Simulation summary

DFT-PBEsol run on Fe8Zn in I4/mmm, #139 finished: conventional cell volume = 203.0 Å³, number of formula units Z = 2